Calculated properties

At the r2SCAN + SOC level, electrons in CaSn4Te5 (I4/mmm) (remark: The undoped crystal's own electrons and holes change the coefficient by 10 μV/K or more up to 10¹⁹ per cm³ at 600 K and up to 10²⁰ at 900 K, and the second set's often at heavier doping and lower temperature too. Those values, of which some even have their sign reversed, hang on the gap, and on giving electrons and holes the same relaxation time. r2SCAN usually makes a gap too narrow. HSE06 gives these bands a gap of 0.32 eV) shows a Seebeck coefficient at 300 K (doping 1e+18 per cm³) of -317 μV/K, a Seebeck coefficient at 300 K (doping 1e+19 per cm³) of -161 μV/K, a Seebeck coefficient at 300 K (doping 1e+20 per cm³) of -78 μV/K and a Seebeck coefficient at 300 K (doping 1e+21 per cm³) of -48 μV/K.

At the r2SCAN + SOC level, electrons as charge carriers in SrBiCuSe₃ (P2₁/m) (remark: The undoped crystal's own electrons and holes change the coefficient by 10 μV/K or more up to 10¹⁹ per cm³ at 600 K and up to 10²⁰ at 900 K, and the second set's often at heavier doping and lower temperature too. Those values hang on the gap, and on giving electrons and holes the same relaxation time. r2SCAN usually makes a gap too narrow. HSE06 gives these bands a gap of 0.93 eV) shows a Seebeck coefficient at 300 K (doping 1e+18 per cm³) of -470 μV/K, a Seebeck coefficient at 300 K (doping 1e+19 per cm³) of -277 μV/K, a Seebeck coefficient at 300 K (doping 1e+20 per cm³) of -94 μV/K and a Seebeck coefficient at 300 K (doping 1e+21 per cm³) of -15 μV/K.

At the HSE06 + SOC level, holes in K3Ta(O2)4 (I-42m) (remark: The holes are so heavy that they may hop rather than move in bands, which the calculation assumes) shows a Seebeck coefficient at 300 K (doping 1e+18 per cm³) of 736 μV/K, a Seebeck coefficient at 300 K (doping 1e+19 per cm³) of 537 μV/K, a Seebeck coefficient at 300 K (doping 1e+20 per cm³) of 340 μV/K and a Seebeck coefficient at 300 K (doping 1e+21 per cm³) of 150 μV/K.

According to r2SCAN + SOC, positive charge carriers (holes) in α-magnesium pyrovanadate (remark: The holes are so heavy that they may hop rather than move in bands, which the calculation assumes) has a Seebeck coefficient at 300 K (doping 1e+18 per cm³) of 711 μV/K, a Seebeck coefficient at 300 K (doping 1e+19 per cm³) of 512 μV/K, a Seebeck coefficient at 300 K (doping 1e+20 per cm³) of 316 μV/K and a Seebeck coefficient at 300 K (doping 1e+21 per cm³) of 128 μV/K.

According to r2SCAN + SOC, holes in InAsSe3 (Cmc21) (remark: The undoped crystal's own electrons and holes change the coefficient by 10 μV/K or more up to 10¹⁸ per cm³ at 900 K, and the second set's often at heavier doping and lower temperature too. Those values hang on the gap, and on giving electrons and holes the same relaxation time. r2SCAN usually makes a gap too narrow. HSE06 gives these bands a gap of 1.12 eV) has a Seebeck coefficient at 300 K (doping 1e+18 per cm³) of 494 μV/K, a Seebeck coefficient at 300 K (doping 1e+19 per cm³) of 305 μV/K, a Seebeck coefficient at 300 K (doping 1e+20 per cm³) of 171 μV/K and a Seebeck coefficient at 300 K (doping 1e+21 per cm³) of 63 μV/K.